First-principles data

CuAu2AsSe4 (I-42m, No. 121) was studied in MACE-MPA-0 (machine-learned potential), where its volume of the unit cell (16 atoms) equals 400.9 Å³ and its volume per atom equals 25.05 Å³.